First-principles data

Calculations on Sr5Al5Bi in P-6m2 with DFT (r2SCAN) yield a shear modulus of 23.8 GPa, a Young's modulus of 58.7 GPa, a Poisson ratio of 0.24, a density of 4.04 g/cm³, a hydrostatic bulk modulus of 37.0 GPa and a universal anisotropy index of 0.08.
With r2SCAN+U, we obtain for the (312) surface of GeWO4 in P213 (remark: perhaps lowered by a distortion) a surface energy of 0.26 J/m².